DFT results

compound; symmetry; theory; electron band mass [m₀]
MnLi3Na3Br8; No. 166; r2SCAN+U+rVV10; 12.00
InNa4SbO6; No. 5; r²SCAN; 0.36